Calculated properties

Compound, Symmetry, Functional, Result
intermetallic Cr5Cu, P4/mmm, SevenNet-l3i5 (machine-learned potential), cell volume V 70.85 Å³; number of atoms in the cell 6
Mo6AlGe, Pm-3, DFT-HSE06, unit cell volume (Z = 1) 118.9 Å³; volume per atom 14.86 Å³
MgLuNS, P4/mmm, DFT-r2SCAN, cell volume 62.09 Å³; number of formula units Z 1
GaAl4As2Sb3, I-4m2, TPSS, cell volume 543.7 Å³; number of formula units Z 2
InGe6Te8, R-3, r2SCAN+rVV10, "cell volume (hexagonal axes, Z = 3) 1369 Å³; volume per atom 30.43 Å³"
intermetallic Ti2FeNi, Fm-3m, DFT-r2SCAN, cell volume 213.6 Å³; number of formula units Z 4
intermetallic CaIn3, Pm-3m, DFT (LDA), conventional cell volume 94.23 Å³; number of formula units Z 1
SrYAuSTe2, Cmcm, PET-OMAD-S+D3(BJ) (machine-learned potential), unit cell volume (24 atoms) 599.8 Å³
IrTe2 (iridium ditelluride), Pnnm, PET-OMat-S (machine-learned potential), cell volume V (6 atoms) 148.4 Å³; volume per atom 24.73 Å³
FeB-type MnB, Pnma, DFT-r2SCAN, volume of the unit cell 66.56 Å³; number of formula units Z 4
TiGeMoO6, Pc, r2SCAN+U, unit-cell volume (Z = 2) 187.9 Å³
Ba3CoN2O, P4/mmm, DFT-HSE06, conventional cell volume (Z = 1) 152.3 Å³; volume per atom 21.76 Å³
Cu3TaTe4 (copper tantalum telluride), Fmm2, r2SCAN+rVV10, conventional cell volume (Z = 4) 826.2 Å³; volume per atom 25.82 Å³
In2BiSbS4, P2/m, DFT-PBEsol, cell volume 193.4 Å³; number of formula units Z 1
barium magnesium fluoride (Ba2MgF6), I4/mmm, DFT-PBEsol, volume of the conventional unit cell 261.7 Å³; number of atoms in the cell 18
intermetallic V4GaSn, P4/mmm, DFT-r2SCAN, unit cell volume 91.26 Å³; number of formula units Z 1
silver thallium niobium oxide (Ag2TlNbO4), I-42m, SevenNet-l3i5 (machine-learned potential), unit cell volume (16 atoms) 281.6 Å³
intermetallic LiPdPb, P63/mmc, DFT-r2SCAN, unit cell volume 112.6 Å³; number of formula units Z 2; volume per atom 18.77 Å³
intermetallic Lu3Rh2Pt, P4/mmm, DFT (LDA), cell volume V (Z = 1) 108.4 Å³; volume per atom 18.06 Å³
intermetallic Au8Zn5Ga, I-4, DFT-r2SCAN, volume of the unit cell (Z = 2) 478.5 Å³
GaP (gallium phosphide), P63/mmc, PET-OMAD-S (machine-learned potential), cell volume V 66.93 Å³; number of formula units Z 2
orthorhombic antiperovskite Sr3SiO, -, DFT-r2SCAN, conventional cell volume 513.2 Å³; number of formula units Z 4
thallium manganese selenide (Tl4Mn3Se5), Cm, r2SCAN+rVV10, volume of the conventional unit cell (24 atoms) 664.1 Å³
Ga2Si2O7, C2/m, DFT-r2SCAN, volume of the conventional unit cell (Z = 2) 228.6 Å³